DFT results

At the PBEsol+DMFT level, CdMn2NAs (space group Cmcm) shows an electronic specific heat coefficient Cel/T of 68.85 mJ/(mol K²).
According to r2SCAN, Zr2PtSi (space group Amm2, orthorhombic) has an E above hull of 77 meV atom⁻¹, an E_coh per atom of 6.45 eV atom⁻¹, a density of states at the Fermi energy of 0.88 per eV per atom, a bare Sommerfeld coefficient of 8.32 mJ/(mol K²), a theoretical density of 8.95 g/cm^3 and a ΔEf with SOC of -1.025 eV atom⁻¹.
At the r2SCAN level, Sc3Hf3MnTe2 (space group P-62m, hexagonal) shows an E above hull of 57 meV atom⁻¹, an E_coh per atom of 4.91 eV atom⁻¹, a density of states at the Fermi energy of 0.65 per eV per atom, a bare Sommerfeld coefficient of 13.86 mJ/(mol K²), a theoretical density of 8.28 g/cm^3 and a ΔEf with SOC of -0.577 eV atom⁻¹.
According to PBEsol+DMFT, Fe6Ga3AlV2 (space group Immm) has an electronic specific heat coefficient Cel/T of 47.23 mJ/(mol K²).
At the r²SCAN, harmonic level, Ag2CdO4 (space group I41/amd, tetragonal) shows a phonon entropy at 298 K calculated with r2SCAN of 170.8 J/(mol K), a max. phonon frequency at q = 0 (r2SCAN, without NAC) of 606 1/cm, a largest imaginary phonon frequency (r2SCAN, given as negative, 0 if none) of 0 1/cm, a lowest Γ-point optical phonon frequency (r2SCAN, negative if imaginary) of 38 1/cm, a centre of gravity of the r²SCAN vibrational density of states of 311 1/cm and a zero-point energy (ZPE) calculated with r2SCAN of 57.8 meV atom⁻¹.
At the PBEsol+DMFT level, VWCN (space group Amm2, orthorhombic) (same cell size and shape as NbWCN) shows an electronic specific heat coefficient Cel/T of 1.644 mJ/(mol K²).
According to a learned potential, harmonic, at constant volume, without any electrons' part, on a structure that the potential relaxed and DFT didn't, Ta5CuGe3 (space group P63/mcm, hexagonal) (element: Ge) has a harmonic heat capacity at 298 K by a learned potential of 212.4 J/(mol K).
According to r²SCAN+rVV10, In6Se3S2 (space group R-3m, rhombohedral) has a molar heat capacity at constant volume at 50 K of 139 J/(mol K), a molar heat capacity at constant volume at 100 K of 220 J/(mol K), a molar heat capacity at constant volume at 200 K of 258 J/(mol K), a molar heat capacity at constant volume at 298 K of 267 J/(mol K), a molar heat capacity at constant volume at 600 K of 273 J/(mol K) and a molar heat capacity at constant volume at 1000 K of 274 J/(mol K).
According to r2SCAN, Ru2TaSi (space group I4/mmm, tetragonal) has an E above hull of 42 meV atom⁻¹, an E_coh per atom of 6.86 eV atom⁻¹, a density of states at the Fermi energy of 0.37 per eV per atom, a bare Sommerfeld coefficient of 3.52 mJ/(mol K²), a theoretical density of 12.03 g/cm^3 and a ΔEf with SOC of -0.561 eV atom⁻¹.
According to PET-MAD, harmonic, at constant volume, on a structure that the potential relaxed and DFT didn't, Ga2WN4 (space group I-42d, tetragonal) has a harmonic heat capacity at 298 K by a learned potential of 121.8 J/(mol K).
According to r2SCAN, ZrTa2Tc3 (space group P4/mmm, tetragonal) has an E above hull of 0.0 meV atom⁻¹, an E_coh per atom of 7.26 eV atom⁻¹, a density of states at the Fermi energy of 0.46 per eV per atom, a bare Sommerfeld coefficient of 6.54 mJ/(mol K²), a theoretical density of 12.56 g/cm^3 and a ΔEf with SOC of -0.536 eV atom⁻¹.
According to PBEsol+DMFT, the (1 1 0) ordered TiIn0.5Ga0.5 surface (space group P4/mmm, tetragonal) (film thickness 4.1 Å) has an electronic specific heat coefficient Cel/T of 39.52 mJ/(mol K²).